First-principles data

formula; space group; functional; result
K3AuSn4; Pmmn; r2SCAN+rVV10; "cell volume 562.1 Å³; number of atoms in the cell 16"
L12 FePd3; -; GGA-PBEsol; cell volume (4 atoms) 55.97 Å³
NbBiBa2O6; P4/mmm; PET-OMat-S (machine-learned potential); "cell volume 163.9 Å³; number of formula units Z 1"
Lu3Si2N3O4; I-4m2; MACE-MPA-0 (machine-learned potential); "cell volume 247.6 Å³; number of atoms in the cell 24"
manganese sulfide (MnS); I4/mmm; PET-OMat-S (machine-learned potential); cell volume (Z = 2) 61.51 Å³
AgTlTe2; P-4m2; r²SCAN; "cell volume (4 atoms) 141.1 Å³; volume per atom 35.28 Å³"
Ni9Si2As; P4/mmm; r²SCAN; "cell volume 127.8 Å³; number of atoms in the cell 12; volume per atom 10.65 Å³"
TaW5; P4/mmm; SG4; "cell volume 96.14 Å³; number of atoms in the cell 6"
Zr7N8; Fm-3m; r²SCAN; "cell volume 759.6 Å³; number of atoms in the cell 60; volume per atom 12.66 Å³"
AuO; Pbcn; r²SCAN; cell volume (16 atoms) 237.0 Å³
Al2CoSO8; Cmmm; SevenNet-l3i5 (machine-learned potential); "cell volume (Z = 2) 213.3 Å³; volume per atom 8.889 Å³"
NaZn2Al2; I4/mmm; PET-OMat-S (machine-learned potential); "cell volume 198.5 Å³; number of atoms in the cell 10; volume per atom 19.85 Å³"
CuNiBa2; R3m; SevenNet-0 (machine-learned potential); cell volume (hexagonal axes, 12 atoms) 416.4 Å³
Re3BeAlSi4; Cm; r²SCAN; cell volume (36 atoms) 455.8 Å³
Ni2AuIn2; P4/mbm; MACE-MPA-0 (machine-learned potential); cell volume (10 atoms) 167.8 Å³
Cu3SbSe3; R-3; r2SCANh; cell volume (hexagonal axes, 42 atoms) 902.2 Å³